Calculated properties

LuK3Sb2 (space group No. 72), evaluated at temperature T = 300 K / r2SCAN+rVV10 / lattice thermal conductivity (a) 0.63 W/(m K) / lattice thermal conductivity (b) 0.64 W/(m K) / lattice thermal conductivity (c) 1.0 W/(m K)
Ba5Rh6O18 (space group Im-3) / r²SCAN / bulk modulus 114 GPa
Cs2Li2ThSe4 (space group C2/m), neutral Se vacancy (4-fold site), 27-atom cell, from the pure elements / MS1 (remark: doubtful: it includes the strain energy of another functional's geometry) / defect formation energy 4.7 eV
MgSc2O(10-11) surface (space group No. 166), outermost layer half a layer of Mg, subsurface Sc / r²SCAN / surface energy 1.3 J/m²